| Compound | Space group | System | Theory | Remark | Result |
|---|---|---|---|---|---|
| monoclinic Li4SeO5 | C2/c | Cl_{O}, on the 8f position with (x, y, z) = (0.18, 0.33, 0.66) | hybrid DFT (HSE06) | - | (+1/0) level relative to the valence band maximum 3.17 eV; (+1/0) level's depth below the conduction band minimum 1.64 eV; (0/−1) level relative to the valence band maximum 3.61 eV; (0/−1) level's depth below the conduction band minimum 1.20 eV |
| tetragonal SnMg2SiP4 | I-4 | H_{i} | hybrid DFT (HSE06) | - | (+1/−1) level relative to the valence band maximum 1.66 eV; (+1/−1) level's depth below the conduction band minimum 0.68 eV |
| Ba2CaAl2As4 | C2/m | C on As's site, site 4i at 0.21 0 0.18 | hybrid DFT (HSE06) | - | (0/−1) level relative to the valence band maximum 0.04 eV; (0/−1) level's depth below the conduction band minimum 0.80 eV |
| alpha-quartz-type BAsO4 | - | H_{i} | hybrid DFT (HSE06) | - | (+1/−1) level relative to the valence band maximum 4.02 eV; (+1/−1) level's depth below the conduction band minimum 2.54 eV |
| InGaZnO4 | P2/m | Mg on Zn's site next to a vacancy of In, an ordered alloy | hybrid DFT (HSE06) | the host may rearrange around Mg_Zn–v_In(0); Mg_Zn–v_In(-2) can rearrange into a lower defect; Mg_Zn–v_In can rearrange into a lower defect | (0/−2) level relative to the valence band maximum 1.24 eV; (0/−2) level's depth below the conduction band minimum 1.74 eV |
| tetragonal Ga2MgGeN4 | I-42m | V_{Ga} | r2SCAN with HSE06 band edges | - | (−2/−3) level relative to the valence band maximum 2.76 eV; (−2/−3) level's depth below the conduction band minimum 0.66 eV |
| monoclinic Ag2CO3 | P21/m | Cu_{i} | r2SCAN with HSE06 band edges | - | (+1/−1) level relative to the valence band maximum 1.51 eV; (+1/−1) level's depth below the conduction band minimum 0.37 eV |
| orthorhombic Nb4CsBr11 | Pmma | O_{Br}, 4j, frac. coords. 0.09 0.5 0.22 | r2SCAN+rVV10 with HSE06 band edges | - | (+1/0) level relative to the valence band maximum 0.10 eV; (+1/0) level's depth below the conduction band minimum 0.99 eV |
| Cu4Zr7S16 | R3m | Nb on Zr's site, site 9b at 0.16 0.84 0.39 | r2SCAN with HSE06 band edges | - | (+1/0) level relative to the valence band maximum 0.95 eV; (+1/0) level's depth below the conduction band minimum 0.14 eV |
| rhombohedral YOF | R-3m | interstitial Y | r2SCAN with HSE06 band edges | further charges may be stable | (+3/+2) level relative to the valence band maximum 4.20 eV; (+3/+2) level's depth below the conduction band minimum 2.44 eV; (+2/0) level relative to the valence band maximum 5.15 eV; (+2/0) level's depth below the conduction band minimum 1.50 eV; (0/−1) level relative to the valence band maximum 5.96 eV; (0/−1) level's depth below the conduction band minimum 0.69 eV |
| K2(OH)Br | P21/m | Se on Br's site | hybrid DFT (HSE06) | - | (+3/+2) level relative to the valence band maximum 0.73 eV; (+3/+2) level's depth below the conduction band minimum 4.44 eV; (+2/0) level relative to the valence band maximum 1.29 eV; (+2/0) level's depth below the conduction band minimum 3.88 eV; (0/−1) level relative to the valence band maximum 2.52 eV; (0/−1) level's depth below the conduction band minimum 2.65 eV |
| ZnO | F-43m | Zn vacancy | r2SCAN with HSE06 band edges | - | (−1/−2) level relative to the valence band maximum 1.44 eV; (−1/−2) level's depth below the conduction band minimum 0.97 eV |